First-principles data

| formula | space group | theory | result |
|---|---|---|---|
| B2 MgLi | Pm-3m | DFT-r2SCAN | unit-cell volume (2 atoms) 40.06 Å³; volume per atom 20.03 Å³ |
| hexagonal-diamond Ge | P63/mmc | DFT (LDA) | unit cell volume (4 atoms) 87.29 Å³ |